{"compound": "orthorhombic intermetallic Y4PdGa3", "space_group": "No. 25", "method": "the RPA on formation and cohesion (on r2SCAN's orbitals)", "E_coh (RPA) [eV per atom]": 4.35, "ACFDT-RPA formation energy [eV per atom]": -0.74}